First-principles data

- Ni3InSn2 in P6/mmm: r2SCAN meta-GGA energy of formation -0.2 eV per atom
- hexagonal Sc3In in P63/mmc: LAK energy of formation -0.3 eV per atom
- NiAgIr3 in Cm, No. 8: MACE-MPA-0 (machine-learned potential) energy of formation 0.2 eV per atom
- delafossite PdCrO2: DFT (PBEsol) energy of formation -1.4 eV per atom
- Ba8Mg in I4/mmm, No. 139: r2SCAN meta-GGA energy of formation 0.0 eV per atom
- Ti2Sn3S7Se3 in P3m1, No. 156: HSE06+D3(BJ) energy of formation -0.9 eV per atom
- K3RbSn2As4 in Cm, No. 8: DFT (PBEsol) energy of formation -0.4 eV per atom
- KAu(SO4)2 in P-1: r2SCAN meta-GGA energy of formation -1.3 eV per atom
- ScBi4Se7 in P-3m1: rVV10 energy of formation -0.6 eV per atom
- FrNi2Te3 in P-3m1: r2SCAN+rVV10 energy of formation -0.4 eV per atom
- Sr3Sc2Cu2O5Se2 in I4/mmm, No. 139: MACE-MPA-0+D3(BJ) (machine-learned potential) energy of formation -2.6 eV per atom
- Al7P2As3Bi2 in R3m, No. 160: DFT (PBEsol) energy of formation -0.2 eV per atom